Calculated properties

Task: estimate the r2SCAN+DMFT at 600 K with a fixed double counting result for Ir4Mn (No. 87).
Answer: magnetic-ion contribution to the states at the poorer edge of the DMFT gap (0 if there is no gap or a wide band sets it) 0.00 %

Task: estimate the r2SCAN+rVV10 result for C9H18S2Te (No. 4).
Answer: b-axis hole effective mass 3.2 m_0 and hole mass along the a-axis 5.0 m_0

Q: What does r2SCAN+rVV10 give for CuLa3Se6 (No. 11)?
A: The b-axis hole effective mass is 0.41 m_0, the hole mass 4° off the ab-plane normal is 2.1 m_0 and the m* of holes at 4° from the a-axis is 12 m_0.

Task: estimate the r2SCAN shifted to the HSE06 gap result for Cr5TlSe8 (No. 12).
Answer: long-wavelength refractive index 3.48, high-frequency relative permittivity 12.1, index of refraction at 589 nm 3.53, long-wavelength refractive-index anisotropy 0.204, double refraction for 589 nm light 0.930 and direct optical absorption onset E_onset at 1 μm⁻¹ 1.21 eV

Task: estimate the r2SCAN+U result for FeScTaO5 (Cc).
Answer: formation energy per atom -3.01 eV per atom

Q: What does HSE give for GaLuO3 (No. 185)?
A: The computed band gap is 4.60 eV.

Task: estimate the r2SCAN+rVV10 result for amorphous HfO2–Al2O3–ZnO (61.2 mol% HfO2, 25 mol% Al2O3, 13.7 mol% ZnO) (remark: a learned potential made the glass).
Answer: harmonic phonon specific heat at 100 K 0.137 J/(g K), harmonic phonon specific heat at 150 K 0.213 J/(g K), harmonic phonon specific heat at 200 K 0.277 J/(g K), harmonic phonon specific heat at 250 K 0.326 J/(g K), harmonic phonon specific heat at 300 K 0.364 J/(g K) and harmonic phonon specific heat at 400 K 0.413 J/(g K)

Q: What does r2SCAN+rVV10 with HSE06 band edges give for a half-Heusler NbFeSb (110)/monoclinic TiS3 (001) heterostructure?
A: The valence band offset Ev(film) − Ev(substrate) is -0.136 eV and the conduction band offset Ec(film) − Ec(substrate) is 0.0334 eV.

Task: estimate the r2SCAN+U result for AgCuCd2F8 (P-1).
Answer: electric field gradient Vzz at Cd 2.00 ×10²¹ V/m² and Cd quadrupolar asymmetry parameter ηQ 0.69

Task: estimate the r²SCAN result for Ir3SrGe7 (No. 167).
Answer: nearest-neighbour bond length d(Ir–Ge) 2.51 Å and nearest-neighbour bond length d(Sr–Ir) 3.23 Å

Q: What does PBEsol+DMFT give for Ga3CoY2 (No. 8)?
A: The largest screened d-shell local moment in the paramagnetic phase is 0.323 Bohr magnetons, the max. instantaneous d moment is 1.484 Bohr magnetons and the ratio of the quasiparticle effective mass to the band mass is 1.242.

Q: What does r²SCAN give for NiThAs (No. 109)?
A: The unscreened Drude plasma frequency ħω_p is 2.70 eV, the minimum unscreened plasma energy over polarizations is 2.02 eV, the energy of the lowest-lying plasmon is 15.19 eV, the αs (opaque sample) is 52 %, the T_lum (film thickness 10 nm) is 25 % and the width of the hyperbolic region is 0.00 eV.

Task: estimate the r2SCAN+rVV10 result for TlRbH2Cl4 (No. 97).
Answer: energy separation between the two highest valence bands 0.91 eV

Task: estimate the r²SCAN result for GaCu2BSe4 (No. 82).
Answer: energy separation between the two highest valence bands 0.06 eV

Task: estimate the r2SCAN+rVV10 and r2SCAN result for Cd2HgSe2S (No. 36).
Answer: average high-frequency dielectric constant ε∞ 7.28

Q: What does r2SCAN, from the Fermi surface give for Au5Si3 (No. 30)?
A: The average unscreened plasma frequency is 3.88 eV.